Computed values

With DFT-r2SCAN, we obtain for La3NbPd12 (P4/mmm) a bulk modulus of 134 GPa. In experiments on BAs (F-43m), the bulk modulus is 148 GPa (cubic). Calculations on cubic boron arsenide (F-43m, cubic) with DFT-r2SCAN yield a bulk modulus of 141 GPa. With r2SCAN+rVV10, we obtain for LiCa4B3N6 (Im-3m, cubic) a bulk modulus of 94 GPa. Calculations on BaCd2Ge2 (I4/mmm) with DFT-r2SCAN yield a bulk modulus of 52 GPa. Calculations on CaScSb (P4/nmm) with PET-OMat-S (machine-learned potential) yield a bulk modulus of 45 GPa. Calculations on SrCa2Au (Pnma, orthorhombic) with PET-MAD-S 1.6 (machine-learned potential) yield a bulk modulus of 23 GPa. Calculations on ZrPdGa5 (P4/mmm) with DFT-r2SCAN yield a bulk modulus of 106 GPa. With DFT-r2SCAN, we obtain for MgPd2Sn2 (Pmmn, orthorhombic) a bulk modulus of 99 GPa. Calculations on CaTiH6 (R-3m, rhombohedral) with PET-MAD-S 1.6 (machine-learned potential) (remark: doubtful: the cell is unstable against strain in DFT) yield a bulk modulus of 36 GPa. With DFT-r2SCAN, we obtain for LaNi2P4 (I4/mmm, tetragonal) a bulk modulus of 127 GPa. Calculations on anti-K2NiF4-type Ba4As2O with r2SCAN+rVV10 yield a bulk modulus of 44 GPa. Calculations on Cs2HgCl4 (cesium tetrachloromercurate) (Pnma, orthorhombic) with optB86b-vdW, Reuss's bound, as under hydrostatic pressure yield a bulk modulus of 12 GPa. Calculations on TiMnGaC (P-6m2) with MACE-MPA-0 (machine-learned potential) yield a bulk modulus of 136 GPa. With DFT-r2SCAN, we obtain for YAgAu2 (Fm-3m, cubic) a bulk modulus of 102 GPa. With DFT-r2SCAN, we obtain for TiH (Fm-3m) a bulk modulus of 148 GPa. Calculations on Ta3Mg (P4/mmm, tetragonal) with DFT-PBEsol yield a bulk modulus of 126 GPa. Calculations on Ni3(AsO4)2 (nickel(II) arsenate) (P2_1/c, monoclinic) with r2SCAN+U yield a bulk modulus of 104 GPa. Calculations on KScIn2Br6 (R3, rhombohedral) with PET-OMat-S (machine-learned potential) yield a bulk modulus of 12 GPa. With r2SCAN+rVV10, we obtain for mixed-valence perovskite CsAuI3 a bulk modulus of 16 GPa. With r2SCAN+U, we obtain for Mo3O4 (I41/amd) a bulk modulus of 144 GPa. With PET-OMat-S (machine-learned potential), we obtain for MoRh2Al3 (P4/mmm, tetragonal) a bulk modulus of 180 GPa. With r2SCAN+rVV10, we obtain for PdRh3Te8 (C2/m, monoclinic) a bulk modulus of 59 GPa. Calculations on MoMnFeAl (P4mm, tetragonal) with MACE-MPA-0 (machine-learned potential) yield a bulk modulus of 160 GPa. With DFT-r2SCAN, we obtain for Y2PdGeSi (C2/m) a bulk modulus of 103 GPa.